At the r2SCAN meta-GGA level, ScZrF7 in Cmmm shows a ρ of 3.56 g/cm^3 and a cohesive energy (E_coh) of 5.86 eV atom⁻¹.

According to r2SCAN+rVV10, RaSc2Se4 in Pnma, No. 62 has a ρ of 5.69 g/cm^3, a formation energy ΔEcp relative to the most competing phases of -41 meV/atom and a cohesive energy (E_coh) of 5.08 eV atom⁻¹.

According to r2SCAN meta-GGA, Na2O4W in Fddd, No. 70 has a ρ of 4.62 g/cm^3, a formation energy ΔEcp relative to the most competing phases of 46 meV/atom and a cohesive energy (E_coh) of 5.36 eV atom⁻¹.

According to r2SCAN meta-GGA, Li2O4SrTi in I-42m, No. 121 has a ρ of 3.69 g/cm^3, a formation energy ΔEcp relative to the most competing phases of 8 meV/atom and a cohesive energy (E_coh) of 5.54 eV atom⁻¹.

According to r2SCAN meta-GGA, AsOPa in P4/nmm, No. 129 has a ρ of 10.33 g/cm^3, a formation energy ΔEcp relative to the most competing phases of 12 meV/atom, a cohesive energy (E_coh) of 6.46 eV atom⁻¹ and an electronic DOS g(EF) of 0.22 per eV per atom.

According to r2SCAN+rVV10, BaMnSb2 in Imm2, No. 44 has a ρ of 5.92 g/cm^3, a formation energy ΔEcp relative to the most competing phases of -22 meV/atom and a cohesive energy (E_coh) of 3.64 eV atom⁻¹.

At the DFT (PBE) level, Mo8P5 in Pm shows a ρ of 8.16 g/cm^3, a formation energy ΔEcp relative to the most competing phases of 23 meV/atom, a cohesive energy (E_coh) of 5.73 eV atom⁻¹ and an electronic DOS g(EF) of 0.59 per eV per atom.

At the r2SCAN meta-GGA level, PdGe2Te4 in R-3m shows a ρ of 6.56 g/cm^3, a cohesive energy (E_coh) of 3.16 eV atom⁻¹ and an electronic DOS g(EF) of 0.40 per eV per atom.

At the r2SCAN meta-GGA level, BMo4P3 in Cmcm, No. 63 shows a ρ of 7.57 g/cm^3, a formation energy ΔEcp relative to the most competing phases of 83 meV/atom, a cohesive energy (E_coh) of 5.44 eV atom⁻¹ and an electronic DOS g(EF) of 0.46 per eV per atom.

According to DFT (PBE), Te in I4/mmm, No. 139 has a ρ of 6.58 g/cm^3, a cohesive energy (E_coh) of 2.29 eV atom⁻¹ and an electronic DOS g(EF) of 0.73 per eV per atom. As measured, Te (P3121) has a cohesive energy of 46 kcal/mol (0 K). As measured, Te (hexagonal-rhombohedral, metallic, P3121) has a density of 6.24 g/cm³.

According to DFT (PBE), O8Pt3Zn2 in R-3m, No. 166 has a ρ of 8.93 g/cm^3, a formation energy ΔEcp relative to the most competing phases of 71 meV/atom and a cohesive energy (E_coh) of 4.07 eV atom⁻¹.

According to r2SCAN+rVV10, KBa2Te2 in P4/nmm has a ρ of 3.77 g/cm^3, a formation energy ΔEcp relative to the most competing phases of 62 meV/atom, a cohesive energy (E_coh) of 3.70 eV atom⁻¹ and an electronic DOS g(EF) of 0.44 per eV per atom.